{"formula": "AgCoF5", "sg": "C2/c", "xc": "r2SCAN+U", "density [g/cm³]": 4.54, "energy above competing phases [meV/atom]": 5}
{"formula": "alpha-zinc metaphosphate", "case": "holes", "xc": "HSE06 with spin–orbit coupling", "Seebeck coefficient at 900 K (doping 1e+18 per cm³) [μV/K]": 881, "Seebeck coefficient at 900 K (doping 1e+19 per cm³) [μV/K]": 683, "Seebeck coefficient at 900 K (doping 1e+20 per cm³) [μV/K]": 485, "Seebeck coefficient at 900 K (doping 1e+21 per cm³) [μV/K]": 287}
{"formula": "Zr3US4Se4", "sg": "Pm", "xc": "GGA-PBEsol", "volume [Å³/atom]": 19.0}
{"formula": "TaNi9Sn2", "sg": "P4/mmm", "xc": "r²SCAN", "width of hyperbolic range [eV]": 0.00, "mean interband ε2 from 800 to 2500 nm": 57}